Calculated properties

r2SCAN run on Ir5Pd in P4/mmm finished: unit cell volume = 85.89 Å³, number of formula units Z = 1, volume per atom = 14.32 Å³
PBEsol run on GeTi2O6 in C2, No. 5 finished: unit cell volume = 307.9 Å³, number of formula units Z = 2
PBE run on Zn4Zr2SiGeN8 in P1, No. 1 finished: unit cell volume (16 atoms) = 200.4 Å³, volume per atom = 12.53 Å³
r2SCAN run on Ag2HfO3 in Cm finished: unit cell volume = 361.0 Å³, number of formula units Z = 4
LDA run on ordered Al0.75In0.25As in P-43m, No. 215 finished: unit cell volume = 187.8 Å³, number of atoms in the cell = 8
r2SCAN+rVV10 run on Sr3Ag2 in R-3, No. 148 finished: unit cell volume (hexagonal axes) = 1571 Å³, number of atoms in the cell = 45, volume per atom = 34.92 Å³
r2SCAN run on NbSn2 in P6_422, No. 181 finished: unit cell volume = 186.4 Å³, number of atoms in the cell = 9
r2SCAN run on NdMg5Cu2 in Cmcm finished: unit cell volume (Z = 4) = 677.8 Å³
AM05 run on α-MgH2 in P4_2/mnm, No. 136 finished: unit cell volume (6 atoms) = 61.10 Å³, volume per atom = 10.18 Å³
r2SCAN run on NaBaAlTeO6 in F-43m, No. 216 finished: unit cell volume = 467.2 Å³, number of atoms in the cell = 40
PET-OMat-S (machine-learned potential) run on Si2SnGe in Pmm2, No. 25 finished: unit cell volume = 98.79 Å³, number of formula units Z = 1
r2SCAN run on NaAgCl2 in P4/mmm finished: unit cell volume (4 atoms) = 86.32 Å³, volume per atom = 21.58 Å³
PBE run on ErPdBi in F-43m, No. 216 finished: unit cell volume (12 atoms) = 299.5 Å³, volume per atom = 24.96 Å³
HSE06 run on BaSrTiS4 in I4mm, No. 107 finished: unit cell volume = 340.8 Å³, number of formula units Z = 2
PET-OMat-S (machine-learned potential) run on HfNiSi in F-43m, No. 216 finished: unit cell volume = 192.0 Å³, number of atoms in the cell = 12
r2SCAN run on CaTl2P2 in P6_3/mmc, No. 194 finished: unit cell volume = 262.0 Å³, number of formula units Z = 2